Computed values

DFT (LDA) predicts that nickel monosilicide (No. 123) has a volume of the conventional unit cell (Z = 1) of 21.55 Å³ and a volume per atom of 10.77 Å³.
BLYP gives MoNbS6V2 (No. 146) (remark: doubtful: it relaxed to a cell whose proportions differ from the given one's by over 8%) a volume of the conventional unit cell (hexagonal axes, 30 atoms) of 557.5 Å³.